| formula | space group | system | theory | remark | result |
|---|---|---|---|---|---|
| Sc3SbAs | P4/nmm | - | DFT-PBEsol | - | net spin moment 0.00 μB per atom |
| Zr$_6$CoAs$_2$ | P$\bar{6}$2m | - | DFT-r2SCAN | - | pressure dependence ∂ν$_i$/∂P of the highest-frequency vibration 2.5 cm-1/GPa; Grueneisen coefficient of the highest-lying vibrational mode 1.45; smallest Gruneisen parameter of phonon modes at 50 cm-1 and above 0.6; bulk modulus B 131 GPa |
| tellurantimony (Sb$_2$Te$_3$) | - | - | r²SCAN+rVV10 | - | rms thermal displacement of Sb atoms parallel to c at 298 K 0.148 Å; 298 K rms displacement ⟨u_⊥c²⟩^(1/2) of antimony atoms 0.111 Å; rms thermal displacement of Te atoms parallel to c at 298 K 0.119 Å; 298 K rms displacement ⟨u_⊥c²⟩^(1/2) of tellurium atoms 0.102 Å |
| LaMg$_2$Cu$_2$ | I4/mmm | - | DFT-r2SCAN | - | interband contribution to ε$_2$ at 3 eV 7.7; interband contribution to ε$_2$ at 5 eV 4.4 |
| MgTi$_2$FeIr$_2$Ga$_2$ | P$\bar{4}$m2 | - | DFT-r2SCAN | - | mean Fe spin moment together with the spin it induces in its surroundings 2.4 μB |
| Co$_3$MnN$_4$ | I$\bar{4}$2m | - | DFT-r2SCAN | - | Co 3d contribution to N(E$_F$) in states per eV per Co atom 0.44; Mn 3d contribution to N(E$_F$) in states per eV per Mn atom 0.29; N 2p contribution to N(E$_F$) in states per eV per N atom 0.18 |
| CdZn3SnO6 | R3m | neutral O vacancy (next to 4 Zn), 33-atom cell, from the pure elements | DFT (LDA) | doubtful: it includes the strain energy of another functional's geometry | formation enthalpy 2.74 eV |
| BaTaS$_3$ | Pm$\bar{3}$m | - | DFT-r2SCAN | - | 5p-projected electron count per Ba site in the occupied bands 6.0; centre of gravity of the occupied Ba 5p states with respect to the Fermi energy -13.97 eV; 5d-projected electron count per Ta site in the occupied bands 3.9; 3p-projected electron count per S site in the occupied bands 4.9; centre of gravity of the occupied S 3p states with respect to the Fermi energy -4.06 eV |